{"formula": "film of TiC(100) (Fm3̄m) on K₂S₃(110) (Cmc2₁)", "xc": "r2SCAN+rVV10 with HSE06 band edges", "remark": "this method failed a lab check: a barrier's change between two metals on one substrate", "electron injection barrier [eV]": 1.43, "hole injection barrier [eV]": 0.94}
{"formula": "Ba3Rh3In", "sg": "Cmcm", "xc": "r²SCAN", "shear elastic modulus [GPa]": 17.9, "Young's modulus [GPa]": 47.7, "Poisson's ratio": 0.34, "theoretical density [g/cm³]": 7.22, "bulk modulus under hydrostatic loading [GPa]": 47.6, "A_U": 0.14}
{"formula": "AlAuTe₄Zn", "sg": "No. 82", "xc": "PET-OMAD-S (machine-learned potential)", "remark": "without LO-TO splitting", "highest Γ-point phonon frequency [cm⁻¹]": 310}
{"formula": "NdPd₂Si₂", "sg": "No. 139", "xc": "r²SCAN", "average Bader volume of Nd [Å^3]": 18.8, "average Bader volume of Pd [Å^3]": 18.9, "average Bader volume of Si [Å^3]": 15.9}
{"formula": "Ga₂LaNi", "sg": "No. 65", "xc": "r²SCAN", "stiffness matrix element C44 [GPa]": 52.3, "stiffness matrix element C55 [GPa]": 28.6, "stiffness matrix element C66 [GPa]": 59.2}
{"formula": "Sb incorporated on the As sublattice at the AlAs-on-GaAs(001) interface", "case": "1.56×10¹⁴ cm⁻²", "xc": "r²SCAN", "energy to transfer the dopant from the GaAs interior to the interface [eV]": 0.00, "energy to transfer the dopant from the AlAs interior to the interface [eV]": -0.31, "partitioning energy (bulk AlAs minus bulk GaAs) [eV]": 0.31, "band offset shift (AlAs − GaAs) [eV]": 0.00}
{"formula": "I₆KLi₂Y", "sg": "No. 146", "xc": "r2SCAN+rVV10", "hull distance [meV per atom]": 34, "E_coh [eV per atom]": 3.23, "theoretical density [g/cm³]": 4.08, "ΔE_f with SOC [eV per atom]": -1.488}
{"formula": "BiSnW₈", "sg": "No. 107", "xc": "r2SCAN+rVV10", "mean atomic volume [Å³ per atom]": 18.5}